Simulation summary

We ran PBEsol on hexagonal Sr₃Na₃AsSb₂ (space group P6̄2m) (pressurized to 4.5 GPa) and found that its lowest optical phonon frequency at Γ (imaginary shown as negative) is 96.13 cm^-1.

We ran r2SCAN shifted to the HSE06 gap on monoclinic Ta₂Lu₂O₇Cl₂ (space group C2/m) and found that its direct absorption onset at α = 1 μm⁻¹ is 4.78 eV, its computed excess of the optical onset over the energy gap is 0.24 eV, its direct absorption onset at α = 10 μm⁻¹ is 5.56 eV, its direct contribution to the absorption coefficient at 589 nm is 0.00 per μm and its maximum theoretical PV efficiency for a 0.5-micrometer-thick absorber (direct absorption only) is 0.0 %.